Calculated properties

r2SCAN+rVV10 with HSE06 band edges run on Pmn21 Cu2ZnSiS4(010) on F-43m ZnTe(110) finished: valence offset (film less substrate) = -0.44 eV, conduction offset (film less substrate) = 0.22 eV
r2SCAN+rVV10 with HSE06 band edges run on orthorhombic MoO3(100)/cubic CdSe(110) heterojunction finished: valence offset (film less substrate) = -2.45 eV, conduction offset (film less substrate) = -0.64 eV